{"formula": "LiGeBO4", "sg": "No. 82", "xc": "PBEsol, quasi-harmonic to first order, at constant pressure", "constant-pressure heat capacity at room temperature calculated with PBEsol [J/(mol K)]": 109.9}
{"formula": "YGdH3", "sg": "No. 227", "xc": "PET-OMat, harmonic (on a structure that the potential relaxed and DFT didn't)", "ω_upper/ω_lower of the lowest phonon gap (MLIP, 1 if none)": 1.08, "vibrational zero-point energy calculated with a machine learning force field [meV/atom]": 122.6, "vibrational contribution to the entropy at T = 298 K (ML potential) [J/(mol K)]": 84.0, "constant-volume heat capacity C_V at 298 K (MLIP, harmonic approximation) [J/(mol K)]": 62.0}
{"formula": "Ga2Na", "sg": "No. 74", "xc": "PBEsol, harmonic, at constant volume", "constant-volume heat capacity at 298 K (PBEsol, harmonic approximation) [J/(mol K)]": 72.0}
{"formula": "Mo", "sg": "Im-3m", "measured": "linear thermal expansion coefficient = 4.9 10⁻⁶/K (bcc), Grüneisen parameter = 1.57 (293 K, from expansion), heat capacity = 24 J/(mol K) (bcc, 293 K), standard entropy = 6.83 cal/(mol K) (298 K, low-temperature calorimetry)", "xc": "PET-OMAD-S (machine-learned potential)", "coefficient of linear expansion at room temperature averaged over the three principal axes [×10⁻⁶ K⁻¹]": 5.466, "average Grüneisen parameter at room temperature": 1.684, "constant-pressure heat capacity at room temperature [J/(mol K)]": 23.44, "entropy at 298.15 K [J/(mol K)]": 29.02}
{"formula": "tetragonal LaSeF", "xc": "r²SCAN, quasi-harmonic to first order, at constant pressure", "heat capacity at constant pressure at room temperature (r2SCAN) [J/(mol K)]": 72.6}
{"formula": "PtTl2Br4", "sg": "No. 123", "xc": "a learned potential, harmonic, on a structure that the potential relaxed and DFT didn't", "ω_upper/ω_lower of the lowest phonon gap (MLIP, 1 if none)": 1.16, "vibrational zero-point energy calculated with a machine learning force field [meV/atom]": 17.8, "vibrational contribution to the entropy at T = 298 K (ML potential) [J/(mol K)]": 354.2}
{"formula": "H3O7UP", "sg": "No. 14", "xc": "PET-OMat, harmonic, on a structure that the potential relaxed and DFT didn't", "ω_upper/ω_lower of the lowest phonon gap (MLIP, 1 if none)": 1.1, "vibrational zero-point energy calculated with a machine learning force field [meV/atom]": 131.4, "vibrational contribution to the entropy at T = 298 K (ML potential) [J/(mol K)]": 204}
{"formula": "γ-PdCl2", "measured": "PdCl2 (phase not stated): standard entropy = 104.6 J/(mol K)", "xc": "a learned potential, harmonic, on a structure that the potential relaxed and DFT didn't", "ω_upper/ω_lower of the lowest phonon gap (MLIP, 1 if none)": 1.22, "vibrational zero-point energy calculated with a machine learning force field [meV/atom]": 38.1, "vibrational contribution to the entropy at T = 298 K (ML potential) [J/(mol K)]": 94.2}